| formula | method | E$_{inv}$ (r2SCAN, negative for inverted bands) [eV] |
|---|---|---|
| diamond cubic Si | r²SCAN with spin-orbit coupling | 2.70 |